Computed values

* Os3Be17 (Im-3): r2SCAN formation energy from the elements -0.29 eV/atom
* PtAsS (Pmn21): PBEsol bulk modulus B 138 GPa